According to r2SCAN meta-GGA, Mg$_4$SiS$_6$ [Cc, monoclinic] has a calculated band gap of 3.32 eV.